Calculated properties

crystal & symmetry & case & method & result \\
\hline
Pt$_{5}$GaBi & #123 & Sn dopant on a Bi site, 1/4 substitution & r2SCAN & ΔE$_{sub}$ -1.10 eV \\
MgCoGa$_{5}$ & #123 & - & r2SCAN & Drude plasma frequency 5.59 eV; square root of the mean-square Fermi velocity 6.86 ×10⁵ m/s; ρ·λ 12.1 ×10⁻¹⁶ Ω m²; minimum plasma frequency 5.50 eV; maximum plasma energy ħω_p 5.76 eV; ρ × λ (best axis) 10.5 ×10⁻¹⁶ Ω m² \\
Cs2NiU3O12 & R-3m & - & r2SCAN+U & effective hole mass parallel to the ab plane 8.0 m₀; effective hole mass along the crystallographic c axis 1.5 m₀ \\
Ca3MgIn2 & Cmmm & - & r2SCAN & real part of the dielectric function at 633 nm -3.8; ε$_{2}$ at 633 nm 15 \\
BaSrCr$_{2}$O$_{8}$ & #148 & - & r2SCAN with spin–orbit coupling & VB spin splitting 0.00 meV; k-linear spin-splitting coefficient of the valence band 0.00 eV Å; conduction-band spin splitting 0.00 meV; conduction-band spin-splitting coefficient α 0.00 eV Å \\
Na4EuGe2S6 & C2 & - & r2SCAN & μ$_{0M}$ 0.28 T \\
RhPd4Zn5 & P4/mmm & +3% uniaxial strain along [001] & PBEsol+DMFT & largest long-lived d-shell local moment in the paramagnetic state 0.030 Bohr magnetons; largest instantaneous d-shell magnetic moment 0.991 Bohr magnetons; ratio of the quasiparticle effective mass to the band mass 1.016 \\
C$_{9}$H$_{13}$N$_{3}$O$_{3}$ & #2 & - & r2SCAN+rVV10 & mean C Bader volume 7.8 Å^3; mean H Bader volume 6.0 Å^3; mean O Bader volume 15.9 Å^3; mean N Bader volume 12.0 Å^3 \\
Ca$_{2}$CuIn$_{6}$Sn$_{2}$ & #123 & - & r2SCAN & zz component of the Ca electric-field-gradient tensor in its principal axis system 0.87 ×10²¹ V/m²; η$_{Q}$(Ca) 0.00; magnitude of C$_{Q}$(Ca) 0.855 MHz; maximum calcium nuclear quadrupole resonance (NQR) frequency 0.183 MHz; zz component of the Cu electric-field-gradient tensor in its principal axis system 0.30 ×10²¹ V/m²; η$_{Q}$(Cu) 0.00 \\
In$_{8}$Ru(PF$_{6}$)$_{7}$F$_{6}$ & #2 & - & HSE06 & computed band gap 1.39 eV \\
K$_{3}$Bi$_{2}$CrSe$_{6}$ & #12 & - & r2SCAN+rVV10 & NN Cr–Se separation 2.62 Å; NN Bi–Se separation 2.94 Å; NN K–Se separation 3.19 Å \\
Cu$_{2}$ZnSiTe$_{2}$S$_{2}$ & #5 & - & r2SCAN & largest electro-optic tensor element r$_{ij}$ 4.04 pm/V; maximum n³r 108 pm/V; largest n³r divided by the dielectric constant along the field 9.72 pm/V \\